We ran r²SCAN on Ga2Se2S (Cc) and found that its minimum Ga–S interatomic distance is 2.21 Å and its minimum Ga–Se interatomic distance is 2.44 Å.
When Pu(BF4)3 (P6_3/m) is calculated with r²SCAN, the minimum B–F interatomic distance is 1.33 Å and the minimum Pu–F interatomic distance is 2.43 Å.
We ran r²SCAN on Sc2NiAl (Pmm2) and found that its minimum Sc–Ni interatomic distance is 2.63 Å and its minimum Sc–Al interatomic distance is 2.79 Å.
We ran r2SCAN+U on potassium monoferrite (Pbca) and found that its minimum Fe–O interatomic distance is 1.86 Å and its minimum K–O interatomic distance is 2.63 Å.
When InNpO4 (Cmmm) is calculated with r²SCAN, the minimum Np–O interatomic distance is 2.05 Å and the minimum In–O interatomic distance is 2.12 Å.
When SrTmIO6 (P-31c) is calculated with r²SCAN, the minimum I–O interatomic distance is 1.88 Å, the minimum Tm–O interatomic distance is 2.22 Å and the minimum Sr–O interatomic distance is 2.55 Å.
When Na4ZnFeO6 (C2) is calculated with r2SCAN+U, the minimum Fe–O interatomic distance is 1.84 Å, the minimum Zn–O interatomic distance is 2.03 Å and the minimum Na–O interatomic distance is 2.22 Å.
When Nb3Mo3AlSn (R3) is calculated with r²SCAN, the minimum Nb–Mo interatomic distance is 2.50 Å, the minimum Mo–Al interatomic distance is 2.84 Å and the minimum Nb–Sn interatomic distance is 2.87 Å.
When Cu9SbAs2S12 (I-42m) is calculated with r²SCAN, the minimum As–S interatomic distance is 2.27 Å, the minimum Cu–S interatomic distance is 2.27 Å and the minimum Sb–S interatomic distance is 2.42 Å.
We ran r2SCAN+rVV10 on C4H22Cl3O10Pr (P-1) and found that its minimum H–O interatomic distance is 0.97 Å, its minimum H–C interatomic distance is 1.09 Å, its minimum H–Cl interatomic distance is 2.02 Å and its minimum Pr–O interatomic distance is 2.46 Å.
When MoAgZn2 (P4/mmm) is calculated with r²SCAN, the d_NN(Ag–Ag) is 2.70 Å, the d_NN(Mo–Mo) is 2.70 Å and the d_NN(Zn–Zn) is 2.70 Å.
When CsPrCr2O8 (P-3m1) is calculated with r²SCAN, the minimum Cr–O interatomic distance is 1.60 Å, the minimum Pr–O interatomic distance is 2.37 Å and the minimum Cs–O interatomic distance is 3.26 Å.